DFT results

orthorhombic Ba₄FeRuO₈ (space group Cmmm) by r²SCAN+U → vibrational contribution to the entropy at 50 K 29 J/(mol K), vibrational contribution to the entropy at 100 K 104 J/(mol K), vibrational contribution to the entropy at 200 K 245 J/(mol K), vibrational contribution to the entropy at 298 K 354 J/(mol K), vibrational contribution to the entropy at 600 K 577 J/(mol K), vibrational contribution to the entropy at 1000 K 750 J/(mol K)
orthorhombic La₃BiO₇ (space group Cmcm) by DFT-r2SCAN → vibrational contribution to the entropy at 50 K 23 J/(mol K), vibrational contribution to the entropy at 100 K 78 J/(mol K), vibrational contribution to the entropy at 200 K 187 J/(mol K), vibrational contribution to the entropy at 298 K 272 J/(mol K), vibrational contribution to the entropy at 600 K 446 J/(mol K), vibrational contribution to the entropy at 1000 K 582 J/(mol K)
KGa(SeO4)2 (space group C2/m) by DFT-r2SCAN → vibrational contribution to the entropy at 50 K 26 J/(mol K), vibrational contribution to the entropy at 100 K 78 J/(mol K), vibrational contribution to the entropy at 200 K 178 J/(mol K), vibrational contribution to the entropy at 298 K 257 J/(mol K), vibrational contribution to the entropy at 600 K 430 J/(mol K), vibrational contribution to the entropy at 1000 K 574 J/(mol K)
orthorhombic Fe₄TeSe₃ (space group Amm2) by r²SCAN+rVV10 → vibrational contribution to the entropy at 50 K 37.6 J/(mol K), vibrational contribution to the entropy at 100 K 102.4 J/(mol K), vibrational contribution to the entropy at 200 K 208.0 J/(mol K), vibrational contribution to the entropy at 298 K 280.8 J/(mol K), vibrational contribution to the entropy at 600 K 416.0 J/(mol K), vibrational contribution to the entropy at 1000 K 516.8 J/(mol K)
monoclinic CuPdF₄ (space group P2₁/c) by r²SCAN+rVV10 → vibrational contribution to the entropy at 50 K 16.2 J/(mol K), vibrational contribution to the entropy at 100 K 48.0 J/(mol K), vibrational contribution to the entropy at 200 K 107.4 J/(mol K), vibrational contribution to the entropy at 298 K 154.2 J/(mol K), vibrational contribution to the entropy at 600 K 249.0 J/(mol K), vibrational contribution to the entropy at 1000 K 323.4 J/(mol K)
ZrGeSe3S (space group Cmc21) by r²SCAN+rVV10 → vibrational contribution to the entropy at 50 K 22.2 J/(mol K), vibrational contribution to the entropy at 100 K 68.4 J/(mol K), vibrational contribution to the entropy at 200 K 146.4 J/(mol K), vibrational contribution to the entropy at 298 K 199.8 J/(mol K), vibrational contribution to the entropy at 600 K 300.6 J/(mol K), vibrational contribution to the entropy at 1000 K 376.2 J/(mol K)
monoclinic potassium hexachlorotellurate (K2TeCl6) by r²SCAN+rVV10 → vibrational contribution to the entropy at 50 K 64.8 J/(mol K), vibrational contribution to the entropy at 100 K 157.5 J/(mol K), vibrational contribution to the entropy at 200 K 287.1 J/(mol K), vibrational contribution to the entropy at 298 K 371.7 J/(mol K), vibrational contribution to the entropy at 600 K 524.7 J/(mol K), vibrational contribution to the entropy at 1000 K 639.0 J/(mol K)
wurtzite indium phosphide (InP) (space group P6₃mc) by r²SCAN+rVV10 → vibrational contribution to the entropy at 50 K 9.0 J/(mol K), vibrational contribution to the entropy at 100 K 23.0 J/(mol K), vibrational contribution to the entropy at 200 K 46.4 J/(mol K), vibrational contribution to the entropy at 298 K 63.4 J/(mol K), vibrational contribution to the entropy at 600 K 96.4 J/(mol K), vibrational contribution to the entropy at 1000 K 121.4 J/(mol K) [experiment: InP (F-43m): standard entropy 59.8 J/(mol K) (298 K)]
monoclinic CsBiSiS₄ (space group P2₁/c) by r²SCAN+rVV10 → vibrational contribution to the entropy at 50 K 44.1 J/(mol K), vibrational contribution to the entropy at 100 K 100.1 J/(mol K), vibrational contribution to the entropy at 200 K 184.8 J/(mol K), vibrational contribution to the entropy at 298 K 244.3 J/(mol K), vibrational contribution to the entropy at 600 K 358.4 J/(mol K), vibrational contribution to the entropy at 1000 K 445.9 J/(mol K)
orthorhombic Li₂MnBr₄ (space group Cmmm) by r²SCAN+U → vibrational contribution to the entropy at 50 K 39.9 J/(mol K), vibrational contribution to the entropy at 100 K 110.6 J/(mol K), vibrational contribution to the entropy at 200 K 212.1 J/(mol K), vibrational contribution to the entropy at 298 K 277.2 J/(mol K), vibrational contribution to the entropy at 600 K 396.9 J/(mol K), vibrational contribution to the entropy at 1000 K 485.8 J/(mol K)
orthorhombic calcium thiogallate (CaGa₂S₄) (space group Cccm) by DFT-r2SCAN → vibrational contribution to the entropy at 50 K 18.9 J/(mol K), vibrational contribution to the entropy at 100 K 63.0 J/(mol K), vibrational contribution to the entropy at 200 K 144.2 J/(mol K), vibrational contribution to the entropy at 298 K 203.7 J/(mol K), vibrational contribution to the entropy at 600 K 318.5 J/(mol K), vibrational contribution to the entropy at 1000 K 406.7 J/(mol K)
Y2SiCl2 (space group P-3m1) by r²SCAN+rVV10 → vibrational contribution to the entropy at 50 K 13.0 J/(mol K), vibrational contribution to the entropy at 100 K 50.5 J/(mol K), vibrational contribution to the entropy at 200 K 115.5 J/(mol K), vibrational contribution to the entropy at 298 K 160.5 J/(mol K), vibrational contribution to the entropy at 600 K 244.5 J/(mol K), vibrational contribution to the entropy at 1000 K 307.5 J/(mol K)